DFT results

trigonal Hf2Ir2PtZn [P-3m1, #164] by r²SCAN => unit-cell volume (Z = 1) 99.18 Å³
tetragonal IrCuAg [P4/nmm, #129] by r²SCAN => cell volume V 85.98 Å³, number of formula units Z 2
A15 W3Si [Pm-3n] by AM05 => cell volume V (Z = 2) 115.7 Å³
ScNbO4 [P-4m2] by SevenNet-0 (machine-learned potential) => cell volume 64.42 Å³, number of formula units Z 1
tetragonal Ta4W [I4/m, #87] by LDA => unit cell volume (10 atoms) 168.9 Å³, volume per atom 16.89 Å³
tetragonal NbAs [I41md, #109] by PET-MAD-S 1.6 (machine-learned potential) => cell volume V (Z = 4) 140.5 Å³
orthorhombic PdNiGe2 [Pmn21, #31] by LAK => unit cell volume (Z = 2) 124.6 Å³
TaV4Si3 [I4/mcm] by revTPSS => conventional cell volume 430.9 Å³, number of formula units Z 4